PuPd6Hg (P4/mmm, #123) was studied in r²SCAN, where its ΔE_hull equals 0.0 meV/atom, its cohesive energy of the solid equals 4.01 eV per atom, its DOS at the Fermi level equals 0.38 per eV per atom, its bare linear specific-heat coefficient γ_b equals 7.20 mJ/(mol K²), its density equals 13.38 g/cc and its energy of formation including the spin-orbit interaction equals -0.498 eV per atom.